We ran r²SCAN+rVV10 on Co2HfNb4Se12 [C2/m] and found that its average Co Bader charge is 0.26 e, its average Hf Bader charge is 1.49 e, its average Nb Bader charge is 1.56 e and its average Se Bader charge is -0.69 e.